formula & space group & functional & G0W0/r2SCAN relative band narrowing at E$_F$ [%] & occupied band width W$_{occ}$ (G0W0 starting from r²SCAN) [eV] & Fermi-level renormalisation factor Z from single-shot GW on r²SCAN \\
\hline
RbBaBiInO$_6$ & F$\bar{4}$3m & G0W0@r2SCAN & 7 & 6.48 & 0.44 \\